{"formula": "monoclinic Zr2Al2C3", "sg": "No. 12", "xc": "r²SCAN", "conventional cell volume (14 atoms) [Å³]": 181.9, "volume per atom [Å³]": 12.99}
{"formula": "monoclinic SnGeTe2", "sg": "No. 8", "xc": "PET-OMAD-S (machine-learned potential)", "remark": "doubtful", "unit cell volume [Å³]": 226.7, "number of formula units Z": 2}
{"formula": "tetragonal AlCrIrO6", "sg": "No. 102", "xc": "r2SCAN+U", "cell volume [Å³]": 175.1, "number of formula units Z": 2, "volume per atom [Å³]": 9.730}
{"formula": "VGe2Sb", "sg": "P3m1", "xc": "rev-vdW-DF2", "unit-cell volume [Å³]": 275.1, "number of formula units Z": 3}
{"formula": "tetragonal Sr2HfSnO6", "sg": "No. 123", "xc": "SevenNet-0+D3(BJ) (machine-learned potential)", "volume of the conventional unit cell (10 atoms) [Å³]": 138.1}
{"formula": "Zr2AlC MAX phase", "sg": "No. 194", "xc": "HISS", "cell volume [Å³]": 137.3, "number of formula units Z": 2, "volume per atom [Å³]": 17.16}
{"formula": "tetragonal WMo4Si3", "sg": "No. 140", "xc": "r²SCAN", "unit cell volume (32 atoms) [Å³]": 456.6, "volume per atom [Å³]": 14.27}
{"formula": "tetragonal TaIrPtNi", "sg": "No. 119", "xc": "r2SCAN+rVV10", "unit cell volume [Å³]": 113.5, "number of formula units Z": 2}
{"formula": "monoclinic (H3O)2GeF6·2H2O", "sg": "No. 14", "xc": "r2SCAN+rVV10", "cell volume V [Å³]": 372.1, "number of atoms in the cell": 42, "volume per atom [Å³]": 8.860}
{"formula": "monoclinic Sn2OBr2", "sg": "No. 12", "xc": "rVV10", "unit cell volume [Å³]": 610.5, "number of formula units Z": 4}
{"formula": "orthorhombic PdIF", "sg": "No. 29", "xc": "r2SCAN+rVV10", "unit cell volume (12 atoms) [Å³]": 248.6}
{"formula": "orthorhombic Mg2Pd2Ag9Au3", "sg": "No. 38", "xc": "PET-OMat-S (machine-learned potential)", "cell volume V [Å³]": 557.9, "number of formula units Z": 2}
{"formula": "tetragonal CaSn3Se2S2", "sg": "No. 123", "xc": "PBEsol", "volume of the conventional unit cell (8 atoms) [Å³]": 198.6}
{"formula": "tetragonal ZrCuSiP", "sg": "No. 129", "xc": "r²SCAN", "volume of the unit cell [Å³]": 121.8, "number of atoms in the cell": 8}
{"formula": "hexagonal HgGa2Se2", "sg": "No. 187", "xc": "r2SCAN+rVV10", "unit cell volume [Å³]": 130.7, "number of formula units Z": 1}
{"formula": "NaMn2InTe4", "sg": "I-42m", "xc": "MACE-MPA-0 (machine-learned potential)", "unit cell volume (16 atoms) [Å³]": 571.3}
{"formula": "tetragonal GdPtBi", "sg": "No. 131", "xc": "SevenNet-0 (machine-learned potential)", "unit-cell volume (Z = 2) [Å³]": 160.2}
{"formula": "NaScCrF6", "sg": "Pc", "xc": "r2SCAN+U", "unit cell volume [Å³]": 238.5, "number of formula units Z": 2}
{"formula": "triclinic Gd4Sc4W3MoO24", "sg": "No. 1", "xc": "r²SCAN", "unit cell volume (36 atoms) [Å³]": 443.9, "volume per atom [Å³]": 12.33}
{"formula": "hcp Ir", "xc": "PBE", "unit cell volume [Å³]": 28.89, "number of atoms in the cell": 2}
{"formula": "orthorhombic Zr2CoPd3Ge3", "sg": "No. 38", "xc": "PBEsol", "unit cell volume [Å³]": 283.2, "number of formula units Z": 2, "volume per atom [Å³]": 15.73}
{"formula": "AgAu5P", "sg": "P4/mmm", "xc": "OFR2", "unit cell volume (Z = 1) [Å³]": 122.8}
{"formula": "half-Heusler TiFeSb", "xc": "MACE-MPA-0 (machine-learned potential)", "unit cell volume [Å³]": 209.1, "number of atoms in the cell": 12}
{"formula": "monoclinic TlVO2F2", "sg": "No. 11", "xc": "r²SCAN", "cell volume [Å³]": 192.6, "number of formula units Z": 2}
{"formula": "rhombohedral Cu5Sn", "sg": "No. 155", "xc": "PBE", "cell volume (hexagonal axes) [Å³]": 246.2, "number of atoms in the cell": 18}
{"formula": "Sr2PtCuN", "sg": "P4/mmm", "xc": "r²SCAN", "unit cell volume (Z = 1) [Å³]": 102.4}
{"formula": "Sn2HfF8", "sg": "C2/m", "xc": "vdW-DF3-opt1", "unit cell volume [Å³]": 367.0, "number of atoms in the cell": 22}
{"formula": "C8H8Cl2O4S", "sg": "P-1", "xc": "r2SCAN+rVV10", "cell volume [Å³]": 501.4, "number of atoms in the cell": 46, "volume per atom [Å³]": 10.90}
{"formula": "hexagonal HfN", "sg": "No. 194", "xc": "r2SCAN+rVV10", "cell volume V (4 atoms) [Å³]": 46.13}
{"formula": "monoclinic Sr3Au2SnPb3", "sg": "No. 8", "xc": "r²SCAN", "unit cell volume [Å³]": 545.7, "number of atoms in the cell": 18}
{"formula": "trigonal MgCd2Te3", "sg": "No. 164", "xc": "PBEsol", "unit-cell volume [Å³]": 160.0, "number of atoms in the cell": 6}
{"formula": "tetragonal YRhZnGe2", "sg": "No. 119", "xc": "r²SCAN", "cell volume [Å³]": 175.2, "number of atoms in the cell": 10}